formula & space group & theory & result \\
\hline
Cs₂SrSn₂Se₄ & C2/m & HSE06 & calculated smallest direct band-gap energy Eg,dir 1.32 eV; calculated SOC-corrected band gap 1.20 eV; calculated spin-orbit-corrected direct band-gap energy 1.29 eV \\
BaPtGeSi2 & I4mm & r2SCAN & resistivity × MFP, worst axis 25.4 ×10⁻¹⁶ Ω m² \\